Calculated properties

We ran r²SCAN on Na3Cm2(BO3)3 [Amm2] and found that its avg. Bader vol. (Na) is 8.7 Å3, its average Bader volume of Cm is 16.2 Å3, its avg. Bader vol. (B) is 1.6 Å3 and its avg. Bader vol. (O) is 15.3 Å3.
When NaCs2As7 [P2_1/c] is calculated with r²SCAN+rVV10, the avg. Bader vol. (Cs) is 40.4 Å3, the avg. Bader vol. (Na) is 10.8 Å3 and the avg. Bader vol. (As) is 33.2 Å3.
We ran r²SCAN on PaHoN2Se [I4mm] and found that its avg. Bader vol. (Ho) is 14.9 Å3, its avg. Bader vol. (Pa) is 18.4 Å3, its avg. Bader vol. (N) is 12.6 Å3 and its avg. Bader vol. (Se) is 32.5 Å3.
We ran r²SCAN+U on ZnNiFeO9P2 [Pnma] and found that its avg. Bader vol. (Zn) is 10.4 Å3, its avg. Bader vol. (Ni) is 8.2 Å3, its avg. Bader vol. (Fe) is 7.3 Å3, its avg. Bader vol. (P) is 2.8 Å3 and its avg. Bader vol. (O) is 13.8 Å3.